Simulation summary

r2SCAN+rVV10 with HSE06 band edges predicts that Cd on Mg's site in Mg3CdTe4 [P-43m] (in the growth that favours it most) has a formation energy with Fermi level at valence band top (charge +2) of 0.61 eV and a formation energy with Fermi level at valence band top (charge 0) of 0.01 eV. r2SCAN+rVV10 with HSE06 band edges gives tellurium at the antimony position in stibnite-type BiSbSe3 (in the growth limit that most favours this defect) a formation energy with Fermi level at valence band top (charge +1) of -0.47 eV, a formation energy with Fermi level at valence band top (charge 0) of 0.70 eV and a formation energy with Fermi level at valence band top (charge -1) of 1.67 eV. r2SCAN with HSE06 band edges gives a tellurium vacancy in Sc2TeO6 [P42/mnm, no. 136] (in the growth limit that most favours this defect) a formation energy with Fermi level at valence band top (charge +4) of 6.28 eV, a formation energy with Fermi level at valence band top (charge +3) of 6.61 eV, a formation energy with Fermi level at valence band top (charge +2) of 7.86 eV, a formation energy with Fermi level at valence band top (charge +1) of 9.12 eV, a formation energy with Fermi level at valence band top (charge -1) of 12.46 eV and a formation energy with Fermi level at valence band top (charge -2) of 14.12 eV. r2SCAN with HSE06 band edges gives an oxygen vacancy in Y2O2Te [I4/mmm, no. 139] (in the growth limit that most favours this defect) (remark: further charges may be stable) a formation energy with Fermi level at valence band top (charge +2) of -1.75 eV, a formation energy with Fermi level at valence band top (charge +1) of -1.23 eV and a formation energy with Fermi level at valence band top (charge 0) of 0.17 eV. r2SCAN with HSE06 band edges predicts that carbon at the oxygen position in AgPtO2 [P2/m, no. 10] (Wyckoff position 2n (0.41, 0.5, 0.77), in equilibrium with the host's decomposition products) (remark: further charges may be stable) has a formation energy with Fermi level at valence band top (charge 0) of 4.07 eV, a formation energy with Fermi level at valence band top (charge -1) of 5.97 eV and a formation energy with Fermi level at valence band top (charge -2) of 8.09 eV. r2SCAN+rVV10 with HSE06 band edges gives magnesium at the bismuth position in Bi2S6O21 [P-1, no. 2] (Wyckoff 2i, x = 0.34, y = 0.41, z = 0.72, growth conditions giving the defect its lowest formation energy) (remark: further charges may be stable) a formation energy with Fermi level at valence band top (charge +1) of 2.28 eV, a formation energy with Fermi level at valence band top (charge 0) of 1.37 eV and a formation energy with Fermi level at valence band top (charge -1) of 3.35 eV. r2SCAN+rVV10 with HSE06 band edges predicts that magnesium at the lithium position in chalcopyrite LiAlTe2 (in the growth limit that most favours this defect) has a formation energy with Fermi level at valence band top (charge +1) of -1.27 eV and a formation energy with Fermi level at valence band top (charge -1) of 4.06 eV. r2SCAN with HSE06 band edges gives a fluorine vacancy in topaz-type Al2GeO4F2 (in the growth limit that most favours this defect) (remark: further charges may be stable) a formation energy with Fermi level at valence band top (charge +1) of -2.32 eV, a formation energy with Fermi level at valence band top (charge 0) of 3.07 eV and a formation energy with Fermi level at valence band top (charge -1) of 8.87 eV.